Computed values

orthorhombic GeS2 (space group Fdd2), (111) surface by r2SCAN+rVV10 → depth of the conduction band minimum below the vacuum level in semilocal DFT 3.88 eV, surface ionization potential (semilocal DFT) 6.60 eV